Crystal & Symmetry & Case & Method & Computed gap between filled and empty levels [eV] & Net spin moment of the cell [μB] & Largest spin moment on one atom [μB] \\
\hline
Ga2Al2P3As & Cmm2 & neutral Al-on-As antisite, 32-atom cell & HSE06 & 0.159 & 2 & 0.297 \\